Calculated properties

At the r2SCAN level, NbRu2Al3 (P4/mmm) shows a unit-cell volume (6 atoms) of 86.39 Å³.

At the PBEsol level, WSi2C3 (P3m1, trigonal) shows a unit cell volume of 66.82 Å³, a number of formula units Z of 1 and a volume per atom of 11.14 Å³.

At the PBEsol level, InBiS3 (R3c, rhombohedral) shows a volume of the unit cell (hexagonal axes) of 733.8 Å³ and a number of atoms in the cell of 30.

At the PBEsol level, Y6CN2O3 (C2/m, monoclinic) shows a unit cell volume (Z = 2) of 340.2 Å³.

According to r2SCAN+U, Mn2O3 (Pbcn, orthorhombic) has a cell volume (20 atoms) of 201.0 Å³.

At the r2SCAN+rVV10 level, InY4Te3 (Cmmm, orthorhombic) shows a unit cell volume (Z = 2) of 471.5 Å³.

According to MACE-MPA-0 (machine-learned potential), ZrAl2BaO6 (P4/mmm, tetragonal) has a cell volume V of 108.7 Å³, a number of atoms in the cell of 10 and a volume per atom of 10.87 Å³.

According to PBEsol, NbZr3O8 (Amm2, orthorhombic) has a unit cell volume of 261.8 Å³ and a number of atoms in the cell of 24.

At the LDA level, CrMgRbCsH6 (P3m1, trigonal) shows a volume of the conventional unit cell (Z = 1) of 154.0 Å³ and a volume per atom of 15.40 Å³.

According to AM05, Al5In2Sb4As3 (R3m, rhombohedral) has a cell volume V (hexagonal axes, Z = 3) of 1183 Å³.

At the PBE level, Co3CeSi2 (P6/mmm, hexagonal) shows a unit cell volume of 83.82 Å³ and a number of atoms in the cell of 6.

At the PBE level, hexagonal NiTe shows a unit-cell volume (4 atoms) of 74.39 Å³ and a volume per atom of 18.60 Å³.

At the r2SCAN0 level, Al2Co3Si3O12 (Ia-3d, cubic) shows a cell volume V (160 atoms) of 1475 Å³.

At the r2SCAN level, Bi2CaSe2F4 (I4/mmm, tetragonal) shows a unit cell volume of 315.2 Å³ and a number of atoms in the cell of 18.

At the r2SCAN level, Zn3Ni9MgTb2B3 (P6/mmm, hexagonal) shows a conventional cell volume (36 atoms) of 447.1 Å³ and a volume per atom of 12.42 Å³.

At the r2SCAN+rVV10 level, LaCI (C2/m, monoclinic) shows a unit cell volume (12 atoms) of 339.4 Å³.